Computed values

When CuTi2O2(PO4)2 (space group P21/c) is calculated with r2SCAN, the lattice vibrational entropy at 50 K is 12 J/(mol K), the lattice vibrational entropy at 100 K is 52 J/(mol K), the lattice vibrational entropy at 200 K is 150 J/(mol K), the lattice vibrational entropy at 298 K is 238 J/(mol K), the lattice vibrational entropy at 600 K is 441 J/(mol K) and the lattice vibrational entropy at 1000 K is 616 J/(mol K).

We ran r2SCAN on Zn3Se2S (space group Cc) and found that its lattice vibrational entropy at 50 K is 24.0 J/(mol K), its lattice vibrational entropy at 100 K is 70.2 J/(mol K), its lattice vibrational entropy at 200 K is 148.2 J/(mol K), its lattice vibrational entropy at 298 K is 202.2 J/(mol K), its lattice vibrational entropy at 600 K is 303.0 J/(mol K) and its lattice vibrational entropy at 1000 K is 378.6 J/(mol K).

When LiIr2Si (space group Fm-3m) is calculated with r2SCAN, harmonic, at constant volume, the CV(298 K) from r2SCAN harmonic phonons is 83.2 J/(mol K).

When MgCd2O3 (space group P-3m1) is calculated with PBEsol, the entropy at 298.15 K is 144.36 J/(mol K).

We ran r2SCAN on La2Ni3Rh (space group R-3m) and found that its formation energy relative to the convex hull is 42 meV/atom, its cohesive energy (E_coh) is 4.95 eV atom⁻¹, its total DOS at the Fermi energy is 0.67 per eV per atom, its band-structure Sommerfeld coefficient γ_band is 9.48 mJ/(mol K²) and its D_calc is 9.16 g/cm3.

We ran r2SCAN, harmonic, at constant volume on IrAl2Si2 (space group C2/m) and found that its CV(298 K) from r2SCAN harmonic phonons is 109.5 J/(mol K).

When BiIn2S4 (space group P4/nnc) is calculated with r2SCAN+rVV10, the lattice vibrational entropy at 50 K is 43.4 J/(mol K), the lattice vibrational entropy at 100 K is 98.7 J/(mol K), the lattice vibrational entropy at 200 K is 187.6 J/(mol K), the lattice vibrational entropy at 298 K is 249.2 J/(mol K), the lattice vibrational entropy at 600 K is 366.1 J/(mol K) and the lattice vibrational entropy at 1000 K is 454.3 J/(mol K).

When LaHf2Co2 (space group I4/mmm) is calculated with r2SCAN, the formation energy relative to the convex hull is 253 meV/atom, the cohesive energy (E_coh) is 5.30 eV atom⁻¹, the total DOS at the Fermi energy is 0.80 per eV per atom, the band-structure Sommerfeld coefficient γ_band is 9.40 mJ/(mol K²), the D_calc is 10.28 g/cm3 and the spin-orbit-corrected formation energy per atom is -0.084 eV atom⁻¹.

We ran r2SCAN, quasi-harmonic to first order, at constant pressure, with the electrons' part, if any on NiAs-type ScTe (space group P63/mmc) and found that its r2SCAN-calculated heat capacity Cp at 300 K is 49.6 J/(mol K).

We ran r2SCAN on Cr2AlC (space group R3m) and found that its lattice vibrational entropy at 50 K is 1.2 J/(mol K), its lattice vibrational entropy at 100 K is 11.2 J/(mol K), its lattice vibrational entropy at 200 K is 41.6 J/(mol K), its lattice vibrational entropy at 298 K is 69.2 J/(mol K), its lattice vibrational entropy at 600 K is 129.6 J/(mol K) and its lattice vibrational entropy at 1000 K is 178.4 J/(mol K).

When Sr3UO6 (space group P21/c) is calculated with r2SCAN, the lattice vibrational entropy at 50 K is 26 J/(mol K), the lattice vibrational entropy at 100 K is 81 J/(mol K), the lattice vibrational entropy at 200 K is 182 J/(mol K), the lattice vibrational entropy at 298 K is 261 J/(mol K), the lattice vibrational entropy at 600 K is 419 J/(mol K) and the lattice vibrational entropy at 1000 K is 543 J/(mol K).

We ran PBEsol+DMFT on LiMoOsIn (space group F-43m) and found that its Sommerfeld parameter γ is 0.852 mJ/(mol K²).

When Ca3LaGe2 (space group Pmc21) is calculated with r2SCAN, the formation energy relative to the convex hull is 42 meV/atom, the cohesive energy (E_coh) is 3.68 eV atom⁻¹, the total DOS at the Fermi energy is 0.28 per eV per atom, the band-structure Sommerfeld coefficient γ_band is 3.90 mJ/(mol K²) and the D_calc is 3.91 g/cm3.

We ran r2SCAN on Sc3CSbN (space group P-3m1) and found that its formation energy relative to the convex hull is 93 meV/atom, its cohesive energy (E_coh) is 5.72 eV atom⁻¹, its total DOS at the Fermi energy is 0.24 per eV per atom, its band-structure Sommerfeld coefficient γ_band is 3.36 mJ/(mol K²), its D_calc is 4.96 g/cm3 and its spin-orbit-corrected formation energy per atom is -1.218 eV atom⁻¹.

We ran r2SCAN+rVV10 on Ba5La3S8 (space group R-3m) and found that its formation energy relative to the convex hull is 33 meV/atom, its cohesive energy (E_coh) is 5.45 eV atom⁻¹, its total DOS at the Fermi energy is 0.36 per eV per atom, its band-structure Sommerfeld coefficient γ_band is 13.8 mJ/(mol K²) and its D_calc is 4.83 g/cm3.

We ran r2SCAN on Ag3Sn with Zn substituted for 9 of the 18 Ag atoms (remark: it fails the test of stability) and found that its relative volume of formation is 0.198 %, its ΔfH is 0.0566 eV/atom and its energy above the convex hull of competing phases is 0.081 eV/atom.

We ran r2SCAN+rVV10, quasi-harmonic to first order, at constant pressure, with the electrons' part, if any on Ba3In2O6 (space group I4/mmm) and found that its r2SCAN-calculated heat capacity Cp at 300 K is 243 J/(mol K).

We ran r2SCAN on HfZr2Pd2 (space group P4/mbm) and found that its formation energy relative to the convex hull is 68 meV/atom, its cohesive energy (E_coh) is 5.70 eV atom⁻¹, its total DOS at the Fermi energy is 0.89 per eV per atom, its band-structure Sommerfeld coefficient γ_band is 10.45 mJ/(mol K²), its D_calc is 9.71 g/cm3 and its spin-orbit-corrected formation energy per atom is -0.508 eV atom⁻¹.

When Sr2AgSb (space group Amm2) is calculated with r2SCAN+rVV10, the formation energy relative to the convex hull is 101 meV/atom, the cohesive energy (E_coh) is 3.25 eV atom⁻¹, the total DOS at the Fermi energy is 0.13 per eV per atom, the band-structure Sommerfeld coefficient γ_band is 1.20 mJ/(mol K²), the D_calc is 5.19 g/cm3 and the spin-orbit-corrected formation energy per atom is -0.786 eV atom⁻¹.

We ran r2SCAN+rVV10 on amorphous Ga50In31W19 oxide (remark: a learned potential made the glass) and found that its vibrational entropy at 300 K is 2.51 k_B per atom and its phonon zero-point energy is 69.4 meV/atom.

When tau-Co20Al3B6 is calculated with r2SCAN, the formation energy relative to the convex hull is 34 meV/atom, the cohesive energy (E_coh) is 5.11 eV atom⁻¹, the total DOS at the Fermi energy is 0.86 per eV per atom, the band-structure Sommerfeld coefficient γ_band is 58.6 mJ/(mol K²) and the D_calc is 7.82 g/cm3.

We ran r2SCAN on BiSc6O12 (space group R-3) and found that its Cv (T = 50 K) is 44 J/(mol K), its Cv (T = 100 K) is 141 J/(mol K), its Cv (T = 200 K) is 296 J/(mol K), its Cv (T = 298 K) is 374 J/(mol K), its Cv (T = 600 K) is 445 J/(mol K) and its Cv (T = 1000 K) is 464 J/(mol K).

When Ti2Nb3Ru (space group P63/mmc) is calculated with r2SCAN, the formation energy relative to the convex hull is 224 meV/atom, the cohesive energy (E_coh) is 5.89 eV atom⁻¹, the total DOS at the Fermi energy is 0.55 per eV per atom, the band-structure Sommerfeld coefficient γ_band is 7.86 mJ/(mol K²) and the D_calc is 7.41 g/cm3.

We ran PBEsol+DMFT on Rh2CoNi (space group C2/m) and found that its Sommerfeld parameter γ is 52.44 mJ/(mol K²).

When ZrPdCu (space group I4mm) is calculated with r2SCAN, the formation energy relative to the convex hull is 5 meV/atom, the cohesive energy (E_coh) is 5.07 eV atom⁻¹, the total DOS at the Fermi energy is 0.45 per eV per atom, the band-structure Sommerfeld coefficient γ_band is 3.15 mJ/(mol K²) and the D_calc is 8.87 g/cm3.

We ran r2SCAN on MgNi2Si (space group Pnma) and found that its formation energy relative to the convex hull is 88 meV/atom, its cohesive energy (E_coh) is 4.34 eV atom⁻¹, its total DOS at the Fermi energy is 0.37 per eV per atom, its band-structure Sommerfeld coefficient γ_band is 3.48 mJ/(mol K²) and its D_calc is 5.39 g/cm3.

We ran r2SCAN on ScMgNi (space group I4mm) and found that its formation energy relative to the convex hull is 92 meV/atom, its cohesive energy (E_coh) is 3.69 eV atom⁻¹, its total DOS at the Fermi energy is 0.56 per eV per atom, its band-structure Sommerfeld coefficient γ_band is 3.96 mJ/(mol K²) and its D_calc is 3.96 g/cm3.

When a sheet of TiTe2 (space group R-3m) (1-layer) is calculated with PBEsol+DMFT, the Sommerfeld parameter γ is 4.539 mJ/(mol K²).

We ran r2SCAN on Ca2Pt3Al9 (space group Cmcm) and found that its lattice vibrational entropy at 50 K is 24 J/(mol K), its lattice vibrational entropy at 100 K is 97 J/(mol K), its lattice vibrational entropy at 200 K is 251 J/(mol K), its lattice vibrational entropy at 298 K is 367 J/(mol K), its lattice vibrational entropy at 600 K is 596 J/(mol K) and its lattice vibrational entropy at 1000 K is 771 J/(mol K).

When MoFeCoNi (space group I-4m2) is calculated with r2SCAN, the formation energy relative to the convex hull is 205 meV/atom, the cohesive energy (E_coh) is 4.84 eV atom⁻¹, the total DOS at the Fermi energy is 0.69 per eV per atom, the band-structure Sommerfeld coefficient γ_band is 6.52 mJ/(mol K²) and the D_calc is 9.39 g/cm3.

We ran r2SCAN+rVV10 on amorphous Sn0.08As0.18Sb0.11Se0.63 (remark: a learned potential made the glass) and found that its vibrational entropy at 300 K is 5.18 k_B per atom and its phonon zero-point energy is 24.2 meV/atom.

We ran r2SCAN on Sc4Pd9Al24 (space group P-1) and found that its formation energy relative to the convex hull is 0.0 meV/atom, its cohesive energy (E_coh) is 4.48 eV atom⁻¹, its total DOS at the Fermi energy is 0.22 per eV per atom, its band-structure Sommerfeld coefficient γ_band is 19.2 mJ/(mol K²) and its D_calc is 4.88 g/cm3.